First-principles data

Task: estimate the r²SCAN result for the (231) tetragonal W₄Al surface (I4/m, no. 87).
Answer: surface energy γ 3.25 J m-2

Task: estimate the r²SCAN with HSE06 band edges result for N_Al in chalcopyrite Ga₀.₅Al₀.₅N.
Answer: emission FWHM at 300 K for hole capture in charge state 0 0.67 eV

Q: What does r²SCAN+rVV10 give for C18H10Cl2O2S2 (P-1)?
A: The m* of holes at 19° from the normal to (100) is 6.4 m₀ and the mh* at 9° from [11̄1̄] is 19 m₀.

Q: What does r²SCAN give for monoclinic DyMo₂SbO₉ (C2/c, no. 15)?
A: The avg. Bader vol. (Dy) is 13.1 Å3, the avg. Bader vol. (Mo) is 11.0 Å3, the avg. Bader vol. (Sb) is 22.4 Å3 and the avg. Bader vol. (O) is 16.0 Å3.

Q: What does r²SCAN with HSE06 band edges give for ScRh3 on Si(111) (remark: this method failed its lab check)?
A: The ΦBn is 0.52 eV and the ΦBp is 0.60 eV.

Q: What does HSE give for cubic BaSrFeSbO₆ (F4̄3m, no. 216)?
A: The magnetic moment is 0.50 μB per atom.

Q: What does r²SCAN+rVV10 give for orthorhombic NaLi₅S₃ (Imm2, no. 44)?
A: The heat of formation is -1.44 eV/atom.

Task: estimate the r²SCAN+rVV10 and r²SCAN result for monoclinic ordered AgTe₀.₅Se₀.₅S (Cc, no. 9).
Answer: elastic stiffness constant C44 10.9 GPa, elastic stiffness constant C55 9.4 GPa, elastic stiffness constant C66 15.0 GPa, elastic stiffness constant C15 2.5 GPa, elastic stiffness constant C25 9.3 GPa and elastic stiffness constant C35 9.9 GPa